Computed values

| compound | space group | case | theory | C_V(298 K) from r2SCAN harmonic phonons [J/(mol K)] | experiment |
|---|---|---|---|---|---|
| As4GeHgIn2 | I-42m | - | r2SCAN+rVV10, harmonic, at constant volume | 188.8 | - |
| Nd2Zr3O9 | P-1 | - | r2SCAN, harmonic, at constant volume | 276 | - |
| Mg6Ti8N7 (magnesium titanium nitride) | P-3m1 | - | r2SCAN, harmonic, at constant volume | 418 | - |
| PdAuRe2N4 (palladium gold rhenium nitride) | Pmma | - | r2SCAN, harmonic, at constant volume | 140.0 | - |
| Cu4W5O17 (copper tungsten oxide) | P-1 | - | r2SCAN, harmonic, at constant volume | 491 | - |
| Sc3Se2Te2 | C2/m | element: Sc | r2SCAN, harmonic, at constant volume | 166.6 | - |
| Zn3InAlO6 (zinc indium aluminum oxide) | R3m | - | r2SCAN, harmonic, at constant volume | 209 | - |
| intermetallic Ti3Pd4 | I4/mmm | - | r2SCAN, harmonic, at constant volume | 165.2 | - |
| gallia (Ga2O3) | Immm | - | r2SCAN, harmonic, at constant volume | 93.5 | Ga2O3 (C2/m): heat capacity 91.8 J/(mol K) (298 K) |
| AuCdGe8O42Si3Tb11 | P-3m1 | element: Ge | r2SCAN, harmonic, at constant volume | 1208 | - |
| Al2B2BaO7 | R32 | - | r2SCAN, harmonic, at constant volume | 187 | - |
| intermetallic Hf2TiTaAl3 | P6mm | - | r2SCAN, harmonic, at constant volume | 158.2 | - |
| HfTi2O | Cmmm | - | r2SCAN, harmonic, at constant volume | 85.2 | - |
| W9Tc11Zn3Si37 (tungsten technetium zinc silicide) | P4mm | - | r2SCAN, harmonic, at constant volume | 1284 | - |
| Sc2NiGe6 (scandium nickel germanide) | Cmmm | - | r2SCAN, harmonic, at constant volume | 211.5 | - |
| ZnGa2GeP4 | I-4 | - | r2SCAN, harmonic, at constant volume | 173.6 | - |
| Ni4AlSi3 | R3 | - | r2SCAN, harmonic, at constant volume | 175.2 | - |
| Pd5InAl2 | Cmmm | - | r2SCAN, harmonic, at constant volume | 188.8 | - |
| intermetallic ScPt2In2 | P-3m1 | - | r2SCAN, harmonic, at constant volume | 120.0 | - |
| Ti3BeB5 (titanium beryllium boride) | R32 | - | r2SCAN, harmonic, at constant volume | 135.0 | - |
| As2PdTe2 | R-3m | - | r2SCAN+rVV10, harmonic, at constant volume | 120.5 | - |
| NiAs-type titanium monoantimonide (TiSb) | - | - | r2SCAN, harmonic, at constant volume | 47.0 | - |
| Ni2B | I4/mcm | - | r2SCAN, harmonic, at constant volume | 61.5 | heat capacity 63.6 J/(mol K) (298 K) |
| tetradymite-type Sb2SeTe2 | R-3m | element: Sb | r2SCAN+rVV10, harmonic, at constant volume | 122.5 | - |